crystal	space group	method	average interband dielectric loss factor ε″ over the 800–2500 nm band
Ge3LuNi	#65	r2SCAN meta-GGA	26
Ge2PdSrZn	#119	r2SCAN meta-GGA	18
Ba2IrNi	#160	r²SCAN+rVV10	19
ordered NiGa0.5Al0.5	#123	r2SCAN meta-GGA	3.9
Ge2LaRu	#62	r2SCAN meta-GGA	36
Ge4La3Pd2Zn2	#71	r2SCAN meta-GGA	25
Ta4WMn5	P4/mmm	r2SCAN meta-GGA	19
BSe2Th3	#12	r²SCAN+rVV10	29
AlIn2Ir2PdZr3	#38	r2SCAN meta-GGA	26
AlLaPdSi2	#119	r2SCAN meta-GGA	33
Ti2WSi2	P4/mbm	r2SCAN meta-GGA	42
TaNb14Sn	P4/mmm	r2SCAN meta-GGA	54
BaGaIn	#187	r2SCAN meta-GGA	21
BaIrRhSb2	#119	r²SCAN+rVV10	20
Pd5InTe	P4/mmm	r2SCAN meta-GGA	45
LuRhSn	#189	r2SCAN meta-GGA	23
Cr4RuV5	#123	r2SCAN meta-GGA	24
AlMn2Nb	#123	r2SCAN meta-GGA	30
LiZrP	I4/mmm	r2SCAN meta-GGA	21
La2N5NbTa	#36	r2SCAN meta-GGA	11
AgMg2Pt	#123	r2SCAN meta-GGA	25
LaAgSi	P63/mmc	r2SCAN meta-GGA	22
MgNY3	#65	r2SCAN meta-GGA	23
Au5Pd6S	#71	r2SCAN meta-GGA	46